Calculated properties

When α-tin ((110) biaxial strain, ε = +1%) is calculated with PET-OMat-S (machine-learned potential), the strain energy is 1.436 meV atom⁻¹ and the mean biaxial stress (tension positive) is 0.605 GPa.

When the magnesium mercury selenide MgHg₃Se₄ in Pc, no. 7 (uniaxial strain ε = +2% along [001]) is calculated with BEEF-vdW, the strain energy is 1.299 meV atom⁻¹ and the σ_uniaxial (tensile > 0) is 0.699 GPa.

When SrO2 in C2/c (+1.5% shear strain between [010] and [001]) is calculated with PET-OMat-S (machine-learned potential), the strain energy is 0.338 meV atom⁻¹ and the shear stress τ is 0.480 GPa.

We ran GFN1-xTB (tight binding) on Sn4SiGe5 in Imm2 (-3% biaxial strain in the (010) plane) and found that its strain energy is 11.14 meV atom⁻¹ and its mean biaxial stress (tension positive) is -2.144 GPa.

We ran PET-OMat-S (machine-learned potential) on the indium aluminum nitride InAl₃N₄ in Amm2, no. 38 (uniaxial strain ε = -0.8% along [100]) and found that its strain energy is 0.638 meV atom⁻¹ and its σ_uniaxial (tensile > 0) is -2.144 GPa.

We ran PET-MAD-S 1.6 (machine-learned potential) on the manganese palladium nitride MnPdN₂ in I-42d, no. 122 (uniaxial strain ε = -3.6% along [100]) and found that its strain energy is -0.717 meV atom⁻¹ and its σ_uniaxial (tensile > 0) is -1.521 GPa.

We ran MACE-MPA-0+D3(BJ) (machine-learned potential) on Bi₂Sb₄SeTe₈ in Cm, no. 8 ((001) biaxial strain, ε = +1.2%) and found that its strain energy is 1.452 meV atom⁻¹ and its mean biaxial stress (tension positive) is 0.598 GPa.

When Ti₃Ir₂Pt intermetallic in P4/mmm, no. 123 (+2.4% biaxial strain in (001), no Poisson relaxation) is calculated with PET-OMAD-S (machine-learned potential), the strain energy is 23.21 meV atom⁻¹ and the mean biaxial stress (tension positive) is 9.958 GPa.

We ran SOGGA on the mercury cadmium telluride Hg₂Cd₃Te₅ in R3m, no. 160 (+2% biaxial strain in (11-20), no Poisson relaxation) and found that its strain energy is 7.205 meV atom⁻¹ and its mean biaxial stress (tension positive) is 1.761 GPa.

We ran PBEsol on InGaPSb in Pmm2, no. 25 ((100) biaxial strain, ε = +3%) and found that its strain energy is 17.15 meV atom⁻¹ and its mean biaxial stress (tension positive) is 3.208 GPa.

When Ga₅N₄P in I-4m2, no. 119 (+1% biaxial strain in (001), no Poisson relaxation) is calculated with SevenNet-0 (machine-learned potential), the strain energy is 2.330 meV atom⁻¹ and the mean biaxial stress (tension positive) is 2.726 GPa.

We ran SevenNet-0 (machine-learned potential) on Y₆As₅S in C2/m, no. 12 ((001) biaxial strain, ε = +3%) and found that its strain energy is 14.74 meV atom⁻¹ and its mean biaxial stress (tension positive) is 3.143 GPa.

We ran r²SCAN on GaAlB₂P₄ in Amm2, no. 38 (-3% biaxial strain in (001), no Poisson relaxation) and found that its strain energy is 25.28 meV atom⁻¹ and its mean biaxial stress (tension positive) is -9.124 GPa.

When SrGeP2O8 in C2/m (+1% uniaxial strain along [010]) is calculated with PBEsol, the strain energy is 0.826 meV atom⁻¹ and the σ_uniaxial (tensile > 0) is 2.165 GPa.

We ran LDA on KTaO3 in Pm-3m (+2% uniaxial strain along [111], other dimensions held) and found that its strain energy is 4.843 meV atom⁻¹ and its σ_uniaxial (tensile > 0) is 6.811 GPa.

When the lithium copper oxide Li₅CuO₄ in C2/m, no. 12 ((100) biaxial strain, ε = -0.5%) is calculated with MACE-MPA-0 (machine-learned potential), the strain energy is 0.234 meV atom⁻¹ and the mean biaxial stress (tension positive) is -0.744 GPa.